First-principles data

1. orthorhombic CaTiO3, holes: r2SCAN + SOC S (300 K, doping 1e+18 cm⁻³) 777 μV K⁻¹, S (300 K, doping 1e+19 cm⁻³) 579 μV K⁻¹, S (300 K, doping 1e+20 cm⁻³) 383 μV K⁻¹, S (300 K, doping 1e+21 cm⁻³) 201 μV K⁻¹
2. In2Te5 (C2/m), electrons: HSE06 + SOC S (300 K, doping 1e+18 cm⁻³) -405 μV K⁻¹, S (300 K, doping 1e+19 cm⁻³) -225 μV K⁻¹, S (300 K, doping 1e+20 cm⁻³) -88 μV K⁻¹, S (300 K, doping 1e+21 cm⁻³) -24 μV K⁻¹